Compound; Space group; Method; Result
Zr2RuNb2N5; No. 160; WC; unit-cell volume (hexagonal axes, 30 atoms) 327.3 Å³
Ta6Ni9Pt2CuCd2; P4mm; r2SCAN; "cell volume V 285.6 Å³; number of formula units Z 1"
Ni2TaSe3; No. 11; r2SCAN+rVV10; "unit cell volume 230.5 Å³; number of atoms in the cell 12"
LaZnAl; No. 74; r2SCAN+SOC; "unit cell volume 258.7 Å³; number of formula units Z 4"